crystal & symmetry & case & functional & remark & result \\
\hline
zinc blende gallium(III) arsenide & - & interstitial C (C_i) diffusion, neutral charge state, unpaired electrons: 2 & CCSD(T) embedded in RPA+ & The search reached its limit of time before it had tried every likely hop, so a lower path is likelier than usual; If the spin changes on the way, to 0 unpaired electrons, the barrier in r2SCAN could be as low as 0.86 eV; If the spin changes on the way, to 0 unpaired electrons, the barrier in HSE06 could be as low as 0.87 eV; The region's orbitals weren't clearly set apart from the rest in both structures, so the two regions may not be alike & ΔE_m for three-dimensional migration 1.12 eV \\
KMgTiCl6 & C2/c & at 300 K & r2SCAN+U+rVV10 & - & percentage ratio of third-order to harmonic forces under classical thermal sampling 23; percentage contribution of four-phonon processes to the scattering of heat-carrying phonons 17; coherence contribution to lattice thermal conductivity in percent 33 \\
CsNa(ClO3)2 & C2/c & - & r²SCAN & - & energy offset between the first and second valence bands 0.04 eV \\
C16H32O4 & P-1 & - & r2SCAN+rVV10 & - & C24 0.3 GPa; C25 -1.9 GPa; C26 -2.1 GPa; C34 0.3 GPa; C35 -2.8 GPa; C36 0.3 GPa \\
film of YN(100) (Fm-3m) on Li2AgSb(100) (F-43m) & - & - & r2SCAN+rVV10 with HSE06 band edges & - & valence band lineup (YN measured from Li2AgSb) -0.80 eV; conduction band lineup (YN measured from Li2AgSb) -0.40 eV \\
Pu3Zn22 & I41/amd & - & r²SCAN & - & maximum integrated spin magnetization within an atomic sphere 5.05 Bohr magnetons; energy of the most stable non-altermagnetic spin configuration with respect to the most stable altermagnetic one -23 meV per magnetic atom \\
GaAl3N2Bi2 & Cmm2 & - & HISS & - & electronic DOS in a window of about ±0.2 eV centered on the Fermi energy 0.175 states/eV per atom \\
Ti3C2N & Immm & C_N + N_C antisite pair, charge: 0 & r²SCAN & - & E_f (close antisite pair) 0.06 eV \\
WMo2Al & Ama2 & - & OFR2 & - & electronic DOS in a window of about ±0.2 eV centered on the Fermi energy 0.457 states/eV per atom \\
TaW3Mo4 & Immm & - & r²SCAN & - & free-carrier plasma energy without interband screening 6.95 eV; minimum unscreened ħω_p over polarizations 6.57 eV; position of the lowest plasmon resonance 10.82 eV; percentage of solar radiation absorbed by an opaque slab 36 %; visible light transmittance of a 10 nm film 16 %; spectral extent of optical hyperbolicity 0.00 eV \\
orthorhombic lutetium manganite & - & - & r2SCAN+U & - & d_NN(Mn–O) 1.91 Å; d_NN(Lu–O) 2.19 Å \\
PdGe on GaN(10-10) & - & - & r²SCAN & - & areal energy density of the interface 1.70 J/m² \\